DFT results

tetragonal YH$_{3}$ (No. 139); r2SCAN; unit cell volume 68.56 Å³; number of formula units Z 2
tetragonal SrCuBiF (No. 129); r2SCAN; cell volume V (8 atoms) 173.7 Å³
rhombohedral K$_{2}$AgAsI$_{6}$ (No. 146); r2SCAN+rVV10; unit-cell volume (hexagonal axes) 1156 Å³; number of formula units Z 3
hexagonal B$_{2}$NAs (No. 187); GFN1-xTB (tight binding) (remark: doubtful: it relaxed to a cell whose proportions differ from the given one's by over 8%); volume of the unit cell (Z = 1) 49.26 Å³
monoclinic KRb3Tl2I6 (C2); PBEsol; unit cell volume (24 atoms) 1077 Å³; volume per atom 44.88 Å³
LiY3S3TeSe (P-6); PBEsol; unit cell volume (Z = 1) 319.6 Å³
tetragonal B$_{2}$CSe (No. 122); sX-LDA; conventional cell volume (Z = 4) 152.0 Å³; volume per atom 9.499 Å³
LaNiO3 (R-3c); r2SCAN; volume of the unit cell (hexagonal axes) 333.8 Å³; number of formula units Z 6; volume per atom 11.13 Å³
orthorhombic MgCoGe (No. 62); r2SCAN; unit cell volume 175.3 Å³; number of atoms in the cell 12
Ti5Ru (Cmmm); r2SCAN; unit-cell volume (12 atoms) 195.0 Å³; volume per atom 16.25 Å³
rhombohedral Ge$_{3}$Sn$_{3}$N$_{8}$ (No. 166); PBEsol; unit cell volume (hexagonal axes, 42 atoms) 485.7 Å³
orthorhombic GaInAs$_{2}$ (No. 26); HSE06; cell volume V 204.5 Å³; number of atoms in the cell 8; volume per atom 25.57 Å³